Simulation summary

Li4Yb(BO3)2 (space group Pnnm)
functional: r2SCAN
Yb 5d projected DOS at the Fermi level (states/eV per Yb atom): 0.003
Yb 4f projected DOS at the Fermi level (states/eV per Yb atom): 1.49
B 2p projected DOS at the Fermi level (states/eV per B atom): 0.002
O 2p projected DOS at the Fermi level (states/eV per O atom): 0.002

CaTi2O4-type MgAl2O4, point defect O_{i}
functional: r2SCAN with HSE06 band edges
remark: further charges may be stable
ZPL position for hole capture by a center of charge -1: 4.27 eV
structural relaxation energy after a defect of charge -1 captures a hole: 2.59 eV
average phonon energy for hole capture in charge state -1: 65 meV
lower-bound Huang-Rhys factor for capture of a hole by the defect with charge -1: 39.9
classical hole capture barrier from the configuration coordinate diagram (initial charge -1): 0.27 eV
free-to-bound emission peak (radiative hole capture, initial q = -1): 1.67 eV

AlB2-type TiB2, point defect Pb_{Ti}, 25% Pb-doped
functional: MS2
electronic DOS in a window of about ±0.4 eV centered on the Fermi energy: 0.265 states/eV per atom

YPu4O10 (space group I4/m)
functional: r2SCAN+U
Pu spin moment magnitude (with SOC): 3.36 μB
total spin magnetization with SOC: 14.41 μB per formula unit

RbKGeSeS2 (space group C2/m)
functional: r2SCAN+rVV10
C46: -0.9 GPa

CaLa2YFe (space group P4/mmm)
functional: r2SCAN
plasma frequency: 2.05 eV
rms electron group velocity at EF: 2.49 ×10⁵ m/s
ρ0 × λ: 31.8 ×10⁻¹⁶ Ω m²
minimum plasma energy ħω_p: 1.74 eV
largest principal plasma frequency: 2.56 eV
ρλ product along the best axis: 21.2 ×10⁻¹⁶ Ω m²

Ag2Ga2SeS3 (space group C2)
functional: HSE06
volume per atom: 22.6 Å³ per atom

FeCl2F2 (space group Cmmm)
functional: r2SCAN+U+rVV10
principal EFG component Vzz at the Fe site: -2.71 ×10²¹ V/m²
Fe-site field-gradient asymmetry parameter: 0.26
principal EFG component Vzz at the Cl site: 23.0 ×10²¹ V/m²
Cl-site field-gradient asymmetry parameter: 0.81
absolute value of the nuclear quadrupole coupling constant of chlorine: 45.5 MHz
maximum chlorine nuclear quadrupole resonance (NQR) frequency: 25.1 MHz

Ni2Si on Si(001), with segregated S
functional: r2SCAN
specific interfacial energy: 1.08 J/m^2

Y4NiTe (space group Pnma)
functional: r2SCAN
volume per atom: 26.3 Å³ per atom

HfTiSnSe5S (space group Cm)
functional: HSE06+D3
theoretical bandgap: 0.84 eV

VNi8B2 (space group C2/m)
functional: r2SCAN
plasma frequency: 3.18 eV
rms electron group velocity at EF: 2.61 ×10⁵ m/s
ρ0 × λ: 13.9 ×10⁻¹⁶ Ω m²
minimum plasma energy ħω_p: 2.80 eV
largest principal plasma frequency: 3.50 eV
ρλ product along the best axis: 12.3 ×10⁻¹⁶ Ω m²